Calculated properties

According to DFT (PBEsol), AlGa₂As₃ [P3m1] has a volume of the unit cell of 138.1 Å³ and a number of atoms in the cell of 6.

According to r²SCAN+D4, ordered Ge₀.₅Si₀.₅F₄ [P-43m] has a volume of the unit cell (10 atoms) of 150.9 Å³.